DFT results

Sm2Gd2Cu2TiO10 (P21)
functional: r²SCAN+U
cell volume V: 420.2 Å³
number of atoms in the cell: 34

Pt3RhLa2Sb4 (P-4m2, no. 115)
functional: r2SCAN
cell volume (10 atoms): 227.6 Å³
volume per atom: 22.76 Å³

GdK3F6 (P21/c, no. 14)
functional: LAK
conventional cell volume: 370.4 Å³
number of atoms in the cell: 20

OsZrP (Pnma, no. 62)
functional: r2SCAN
unit cell volume: 184.4 Å³
number of atoms in the cell: 12

NbAlMg2O6 (R3, no. 146)
functional: r2SCAN
cell volume V (hexagonal axes): 305.4 Å³
number of formula units Z: 3

ordered GaAs0.5Sb0.5 (R3m, no. 160)
functional: PBEsol
cell volume (hexagonal axes, 24 atoms): 614.5 Å³
volume per atom: 25.60 Å³

SnGe2 (C2/m, no. 12)
functional: PET-MAD-S 1.6 (machine-learned potential)
cell volume: 322.7 Å³
number of formula units Z: 4

In3AsP2 (P4mm)
functional: GFN1-xTB (tight binding)
cell volume V: 121.2 Å³
number of atoms in the cell: 6
volume per atom: 20.20 Å³